Computed values

BLYP run on rock-salt ZrC (space group Fm-3m), +2.25% biaxial strain in the (001) plane finished: density of states within about 0.2 eV of the Fermi level = 0.152 states/eV per atom, mean Fermi velocity = 5.471 10⁵ m/s, Drude plasma energy (mean over directions) = 3.041 eV, Drude plasma energy (in the basal plane) = 3.067 eV, Drude plasma energy (along c) = 2.989 eV, resistivity times mean free path, ρλ (mean over directions) = 33.17 10⁻¹⁶ Ω m²
SCC-DFTB (tight binding) run on hcp Ag (space group P63/mmc) finished: density of states within about 0.2 eV of the Fermi level = 0.354 states/eV per atom, mean Fermi velocity = 11.11 10⁵ m/s
optB88-vdW run on CsCl-type MgPd finished: density of states within about 0.2 eV of the Fermi level = 0.449 states/eV per atom, mean Fermi velocity = 8.124 10⁵ m/s, Drude plasma energy (mean over directions) = 7.751 eV, resistivity times mean free path, ρλ (mean over directions) = 8.017 10⁻¹⁶ Ω m²
PBEsol+D3(BJ) run on B2 Mg0.5Hg0.5 finished: density of states within about 0.2 eV of the Fermi level = 0.338 states/eV per atom, mean Fermi velocity = 14.34 10⁵ m/s
LDA run on Cr2S2Se, free-standing 2D crystal (remark: doubtful: the cells may be in different spin or electronic states, so their differences needn't come from the stated change) finished: density of states within about 0.2 eV of the Fermi level = 0.937 states/eV per atom, spin polarisation near the Fermi level = 12.13 %, largest spin moment on one atom = 2.219 μB
WC run on fluorite-type CoSi2 (space group Fm-3m), -0.75% uniaxial strain along [001] finished: density of states within about 0.2 eV of the Fermi level = 0.335 states/eV per atom, mean Fermi velocity = 7.585 10⁵ m/s
PBE run on ZrNbN (space group P3m1), on the lattice of ZrWN finished: density of states within about 0.2 eV of the Fermi level = 0.384 states/eV per atom, mean Fermi velocity = 3.508 10⁵ m/s
optB88-vdW run on B2 CaCd finished: density of states within about 0.2 eV of the Fermi level = 0.677 states/eV per atom, mean Fermi velocity = 6.770 10⁵ m/s
PBEsol run on Li2AgAl (space group F-43m) finished: density of states within about 0.2 eV of the Fermi level = 0.319 states/eV per atom, mean Fermi velocity = 10.04 10⁵ m/s, shear modulus (Hill average) = 31.17 GPa, Young's modulus (Hill average) = 79.06 GPa, elastic constant C11 = 75.41 GPa, elastic constant C12 = 47.65 GPa
PBEsol run on RhCuAl2 (space group Fm-3m) finished: density of states within about 0.2 eV of the Fermi level = 0.350 states/eV per atom, mean Fermi velocity = 8.516 10⁵ m/s, shear modulus (Hill average) = 54.96 GPa, Young's modulus (Hill average) = 148.9 GPa, elastic constant C11 = 197.5 GPa, elastic constant C12 = 157.4 GPa
PBE run on SrSi2 (strontium disilicide) (space group P6/mmm), on the lattice of SrGa2 finished: density of states within about 0.2 eV of the Fermi level = 0.576 states/eV per atom, mean Fermi velocity = 6.377 10⁵ m/s
r2SCAN run on orthorhombic OsB2 (space group Pmmn), +2.4% biaxial strain in the (010) plane finished: density of states within about 0.2 eV of the Fermi level = 0.203 states/eV per atom, Drude plasma energy (mean over directions) = 4.535 eV, resistivity times mean free path, ρλ (mean over directions) = 15.37 10⁻¹⁶ Ω m², energy relative to the unstrained cell = 21.55 meV/atom, mean in-plane stress, positive in tension = 15.01 GPa